{"compound": "P63/mmc MoTe2(0001) on F-43m YNiBi(110)", "method": "r²SCAN+rVV10 with HSE06 band edges", "band offset VBM(film) − VBM(substrate) [eV]": -0.753, "band offset CBM(film) − CBM(substrate) [eV]": 0.237}
{"compound": "film of monoclinic arsenic telluride (100) on trigonal barium antimonate (10-11)", "method": "r²SCAN+rVV10 with HSE06 band edges", "band offset VBM(film) − VBM(substrate) [eV]": 3.03, "band offset CBM(film) − CBM(substrate) [eV]": -1.17}
{"compound": "F-43m CdSe(110) on I-42d AgInSe2(110)", "method": "HSE06", "remark": "not checked against measurements", "band offset VBM(film) − VBM(substrate) [eV]": -0.34, "band offset CBM(film) − CBM(substrate) [eV]": 0.15}
{"compound": "Fm-3m SrF2(110) on P-62m SrP(10-10)", "method": "r²SCAN+rVV10 with HSE06 band edges", "band offset VBM(film) − VBM(substrate) [eV]": -7.25, "band offset CBM(film) − CBM(substrate) [eV]": 0.687}
{"compound": "film of cubic sodium bromide (100) on tetragonal cadmium tin arsenide (110), coincidence cell 3", "method": "r²SCAN+rVV10 with HSE06 band edges", "band offset VBM(film) − VBM(substrate) [eV]": -2.39, "band offset CBM(film) − CBM(substrate) [eV]": 2.76}
{"compound": "film of cubic silicon(110) on tetragonal copper indium sulfide (110)", "method": "r²SCAN+rVV10 with dielectric-dependent hybrid r²SCAN band edges", "band offset VBM(film) − VBM(substrate) [eV]": 0.35, "measured": "the interface of Si with CuInS2: valence band offset = 0.08 eV (in size, core-level XPS)"}
{"compound": "film of cubic lead sulfide (110) on orthorhombic indium vanadate (001)", "method": "r²SCAN+rVV10 with HSE06 band edges", "band offset VBM(film) − VBM(substrate) [eV]": 3.39}
{"compound": "I41/a BaWO4(101) on P42/mnm SnO2(101)", "method": "r²SCAN+rVV10 with HSE06 band edges", "band offset VBM(film) − VBM(substrate) [eV]": -0.33, "band offset CBM(film) − CBM(substrate) [eV]": 3.03}
{"compound": "Pna21 ZnSiN2(100) on Pm-3m Ca3BiN(100)", "method": "r²SCAN+rVV10 with HSE06 band edges", "band offset VBM(film) − VBM(substrate) [eV]": -3.87, "band offset CBM(film) − CBM(substrate) [eV]": 0.304}
{"compound": "film of tetragonal magnesium fluoride (110) on orthorhombic yttrium borate (100)", "method": "r²SCAN+rVV10 with HSE06 band edges", "band offset VBM(film) − VBM(substrate) [eV]": -2.45, "band offset CBM(film) − CBM(substrate) [eV]": 0.0596}
{"compound": "film of tetragonal zirconia(101) on trigonal magnesium chloride (0001)", "method": "r²SCAN+rVV10 with HSE06 band edges", "band offset VBM(film) − VBM(substrate) [eV]": 1.27, "band offset CBM(film) − CBM(substrate) [eV]": -0.0404}
{"compound": "R-3m KYS2(10-14) on R-3m KLuS2(10-14)", "method": "r²SCAN+rVV10 with HSE06 band edges", "band offset VBM(film) − VBM(substrate) [eV]": -0.143, "band offset CBM(film) − CBM(substrate) [eV]": -0.173}
{"compound": "film of tetragonal copper indium sulfide (101) on tetragonal germanium dioxide (110)", "method": "r²SCAN+rVV10 with HSE06 band edges", "band offset VBM(film) − VBM(substrate) [eV]": 3.08, "band offset CBM(film) − CBM(substrate) [eV]": 0.521}
{"compound": "Pnnm InS(010) on F-43m AlAs(110)", "method": "r²SCAN+rVV10 with HSE06 band edges", "band offset VBM(film) − VBM(substrate) [eV]": -0.09, "band offset CBM(film) − CBM(substrate) [eV]": -0.18}
{"compound": "film of cubic hafnium oxide (110) on rhombohedral SrZrN2(10-14)", "method": "r²SCAN+rVV10 with HSE06 band edges", "band offset VBM(film) − VBM(substrate) [eV]": -1.84, "band offset CBM(film) − CBM(substrate) [eV]": 2.45}
{"compound": "film of orthorhombic molybdenum trioxide (100) on trigonal SrMg2As2(0001)", "method": "r²SCAN+rVV10 with HSE06 band edges", "band offset VBM(film) − VBM(substrate) [eV]": -2.64, "band offset CBM(film) − CBM(substrate) [eV]": -1.29}
{"compound": "film of cubic sodium bromide (110) on orthorhombic CsS(011), coincidence cell 2", "method": "r²SCAN+rVV10 with HSE06 band edges", "band offset VBM(film) − VBM(substrate) [eV]": -2.26, "band offset CBM(film) − CBM(substrate) [eV]": 0.369}
{"compound": "film of hexagonal beryllium oxide (10-10) on monoclinic lanthanum niobate (110)", "method": "r²SCAN+rVV10 with HSE06 band edges", "band offset VBM(film) − VBM(substrate) [eV]": -0.721, "band offset CBM(film) − CBM(substrate) [eV]": 3.61}
{"compound": "film of cubic cadmium sulfide (110) on orthorhombic ScAlN2(010) [wurtzite (10-10)]", "method": "r²SCAN+rVV10 with HSE06 band edges", "band offset VBM(film) − VBM(substrate) [eV]": -0.31, "band offset CBM(film) − CBM(substrate) [eV]": -2.41}
{"compound": "I4/mmm Ba2PbO4(001) on P41212 SiO2(001)", "method": "r²SCAN+rVV10 with HSE06 band edges", "band offset VBM(film) − VBM(substrate) [eV]": 1.41, "band offset CBM(film) − CBM(substrate) [eV]": -3.73}
{"compound": "R3c BaB2O4(11-20) on P-3m1 Nd2O2Se(0001)", "method": "r²SCAN+rVV10 with HSE06 band edges", "remark": "4f levels left out", "band offset VBM(film) − VBM(substrate) [eV]": -3.02, "band offset CBM(film) − CBM(substrate) [eV]": 0.72}
{"compound": "film of tetragonal lead titanate (100) on monoclinic ScAl3N4(010) [wurtzite (11-20)]", "method": "r²SCAN+rVV10 with HSE06 band edges", "band offset VBM(film) − VBM(substrate) [eV]": 0.39, "band offset CBM(film) − CBM(substrate) [eV]": -1.80}
{"compound": "film of hexagonal zinc sulfide (10-10) [4H polytype] on orthorhombic magnesium dititanate (001)", "method": "r²SCAN+rVV10 with HSE06 band edges", "band offset VBM(film) − VBM(substrate) [eV]": 0.83, "band offset CBM(film) − CBM(substrate) [eV]": -0.18}
{"compound": "film of tetragonal manganese(II) fluoride (100) on cubic cadmium telluride (110)", "method": "r²SCAN+rVV10 with HSE06 band edges", "band offset VBM(film) − VBM(substrate) [eV]": -1.85, "band offset CBM(film) − CBM(substrate) [eV]": 1.67}